{"compound": "alpha-cristobalite silicon dioxide (101) surface", "method": "r2SCAN+rVV10", "remark": "about 0.7 eV more on a face of like energy", "surface EA (semi-local DFT) [eV]": 2.31, "surface semilocal IP [eV]": 8.66, "measured": "SiO2 (amorphous): surface electron affinity = 0.9 eV (300 K, approximate), surface ionisation energy = 9.4 eV"}
{"compound": "Y3NiIn2Ga3", "space_group": "P-62m, No. 189", "method": "r2SCAN", "EFG tensor eigenvalue V_zz for In [×10²¹ V/m²]": -16.4, "EFG asymmetry parameter η at the In site": 0.00, "unsigned quadrupole coupling constant (QCC) of In [MHz]": 306, "In NQR frequency ν_NQR (highest line) [MHz]": 51.0, "EFG tensor eigenvalue V_zz for Ga [×10²¹ V/m²]": -5.39, "EFG asymmetry parameter η at the Ga site": 0.87}
{"compound": "K2SrSn4", "space_group": "C2/c, No. 15", "system": "tin-119 Mössbauer spectra", "method": "r2SCAN", "average Mössbauer isomer shift (IS) referenced to CaSnO3 or SnO2 [mm/s]": 2.31}
{"compound": "LiSnAs", "space_group": "R-3m", "method": "r2SCAN+rVV10", "N(E_F) with SOC [per eV per atom]": 0.03}
{"compound": "Mg3HgZn3O7", "space_group": "R3m", "method": "SevenNet-0 (machine-learned potential)", "formation enthalpy [eV per atom]": -1.8}
{"compound": "BaAg2PdF6", "space_group": "C2/m, No. 12", "system": "O-for-F substitution (O_F), 8j site at (0.08, 0.26, 0.37), most favorable growth conditions for the defect", "method": "r2SCAN with HSE06 band edges", "E_form at the VBM (q = +1) [eV]": 0.32, "E_form at the VBM (q = 0) [eV]": 1.19, "E_form at the VBM (q = -1) [eV]": 2.97}
{"compound": "Ba4AgCuO6", "space_group": "Cmcm, No. 63", "method": "r2SCAN", "first-order pressure coefficient of the electronic gap [meV/GPa]": -12.4, "calculated bandgap volume deformation potential α_V [eV]": 1.00, "calculated derivative of the smallest direct gap with respect to ln V [eV]": 0.62, "bulk modulus [GPa]": 80.2}
{"compound": "La8FeGa2", "space_group": "C2/m, No. 12", "method": "r2SCAN", "calculated band gap [eV]": 0.0}
{"compound": "Rb4Ce3ThS8", "space_group": "R-3m, No. 166", "method": "r2SCAN+rVV10", "average Bader charge of Rb [e]": 0.78, "average Bader charge of Ce [e]": 1.83, "average Bader charge of Th [e]": 2.30, "average Bader charge of S [e]": -1.36}
{"compound": "stannite Cu2CdSiTe4 (001) surface", "space_group": "I-42m, No. 121", "method": "r2SCAN", "surface EA (semi-local DFT) [eV]": 3.86, "surface semilocal IP [eV]": 4.63}
{"compound": "EuAg2GeSe4", "space_group": "I222, No. 23", "method": "HSE06", "calculated minimum direct band gap [eV]": 0.64}
{"compound": "PtPd2Te6 (11-20) surface", "space_group": "R-3, No. 148", "system": "10.5 Å thick film", "method": "HISS", "E_vac − E_F [eV]": 5.2}
{"compound": "C14H14Br2N4Pb", "space_group": "P2/c", "method": "r2SCAN+rVV10", "volume per atom [A^3/atom]": 13}
{"compound": "Ce6O5N", "space_group": "C2/m, No. 12", "method": "HSE06", "max abs(m) in Ce atomic spheres [Bohr magnetons]": 0.93}
{"compound": "KLaPuBr6", "space_group": "P-31c, No. 163", "method": "r2SCAN+U", "net magnetic moment μ [μ_B/atom]": 0.7}
{"compound": "CdMgS2", "space_group": "P4/mmm", "method": "HSE06", "calculated band gap [eV]": 1.2}
{"compound": "Ba3Pd2Bi3", "space_group": "Cmcm, No. 63", "method": "r2SCAN+rVV10", "Drude plasma energy ħΩ_p [eV]": 2.29, "square root of the mean-square Fermi velocity [×10⁵ m/s]": 4.30, "ρλ [×10⁻¹⁶ Ω m²]": 42.2, "lowest Drude plasma frequency [eV]": 1.95, "max. plasma freq. [eV]": 2.72, "ρ × λ (best axis) [×10⁻¹⁶ Ω m²]": 30.5}
{"compound": "KBr2F11", "space_group": "I4/mcm, No. 140", "method": "r2SCAN", "ab-plane hole mass [m0]": 41, "m_h* (∥ c) [m0]": 38}
{"compound": "Sc2TaB6", "space_group": "P6/mmm", "method": "r2SCAN", "electron occupation of the 3d subshell per scandium atom": 1.9, "Sc 3d-band center vs. E_F (occupied states) [eV]": -2.97, "electron occupation of the 5d subshell per tantalum atom": 3.8, "Ta 5d-band center vs. E_F (occupied states) [eV]": -3.45, "electron occupation of the 2p subshell per boron atom": 2.5, "B 2p-band center vs. E_F (occupied states) [eV]": -4.39}
{"compound": "Ni2IrCu", "space_group": "Cmmm, No. 65", "method": "r2SCAN", "average QTAIM atomic volume of Ni [Å³]": 10.4, "average QTAIM atomic volume of Ir [Å³]": 15.9, "average QTAIM atomic volume of Cu [Å³]": 10.6}
{"compound": "Sc2FeSnC", "space_group": "P4/mmm, No. 123", "method": "r2SCAN", "Sc 3d partial density of states at the Fermi level per eV per Sc atom": 0.41, "Fe 3d partial density of states at the Fermi level per eV per Fe atom": 0.42, "Sn 5s partial density of states at the Fermi level per eV per Sn atom": 0.015, "Sn 5p partial density of states at the Fermi level per eV per Sn atom": 0.19, "C 2p partial density of states at the Fermi level per eV per C atom": 0.092}
{"compound": "ordered Ba0.5Sr0.5O", "space_group": "P4/mmm, No. 123", "method": "r2SCAN", "second-order elastic constant C11 [GPa]": 142, "second-order elastic constant C12 [GPa]": 57.6, "second-order elastic constant C13 [GPa]": 48.7, "second-order elastic constant C33 [GPa]": 152, "second-order elastic constant C44 [GPa]": 42.5, "second-order elastic constant C66 [GPa]": 50.5}
{"compound": "ordered Hg0.55Cd0.45Te0.2S0.8", "space_group": "P-4, No. 81", "method": "HSE06", "calculated band gap [eV]": 0.9}
{"compound": "amorphous Sb40Se34Te26", "method": "r2SCAN+rVV10", "remark": "a learned potential made the glass; this method failed its lab check; its conductivities tend to be low", "Allen-Feldman thermal conductivity at 600 K [W/m-K]": 0.177}